First-principles data

Crystal & Symmetry & Case & Theory & Mean width of the phonons, as a share of their frequency, at 300 K by the Boltzmann equation in a learned potential [%] & Share of the lattice thermal conductivity that is tunnelling between modes at 300 K by the Boltzmann equation in a learned potential [%] & Share of the heat-carrying phonons' scattering that is by four-phonon collisions at 300 K by the Boltzmann equation in a learned potential [%] & Free path beyond which half of the heat is carried at 300 K by the Boltzmann equation in a learned potential [nm] \\
\hline
orthorhombic CoPt3O6 & Cmmm & temperature: 300 & Boltzmann equation in PET-OMat, on a structure that the potential relaxed and DFT didn't & 0.72 & 0.52 & 6.4 & 111.2 \\